Computed values

Ni$_4$CuAl$_3$ [P4/mmm] | PBEsol | formation energy: -0.52 eV per atom
YSc(AsO4)2 [I-4m2] | r2SCAN | formation energy: -2.53 eV per atom
SrRhZn [Pnma] | r2SCAN | formation energy: -0.36 eV per atom
SrVSb$_2$ [R$\bar{3}$m] | r2SCAN | formation energy: -0.52 eV per atom
Ca$_5$NbN$_5$ [Cm] | r2SCAN | formation energy: -1.25 eV per atom
VCoCuGa [F$\bar{4}$3m] | r2SCAN | formation energy: -0.12 eV per atom
MgZr$_3$C [Pm$\bar{3}$m] | TM | formation energy: -0.40 eV per atom
Ca$_3$V$_2$O$_7$ [I4/mmm] | PBEsol | formation energy: -2.86 eV per atom
In$_2$Se$_5$ [I4/m] | PET-OMAD-S (machine-learned potential) | formation energy: -0.33 eV per atom
ZnCdN$_4$F$_4$ [C2/m] | r2SCAN (remark: doubtful: it includes the strain energy of another functional's geometry) | formation energy: -1.44 eV per atom
Co2Pt4CuAu [P4mm] | r2SCAN | formation energy: -0.10 eV per atom
perovskite barium zirconium sulfide [Pnma] | r2SCAN+D4 | formation energy: -2.16 eV per atom
InBPSb [R3m] | r2SCAN+SOC (remark: doubtful: it includes the strain energy of another functional's geometry) | formation energy: 0.21 eV per atom
AcMnOTe$_2$ [C2/m] | r2SCAN | formation energy: -1.84 eV per atom
Ca$_2$SnTcO$_6$ [P2$_1$/c] | HSE06 | formation energy: -2.29 eV per atom
Hf$_2$Ni$_3$PdAl$_2$ [P$\bar{4}$m2] | r2SCAN | formation energy: -0.66 eV per atom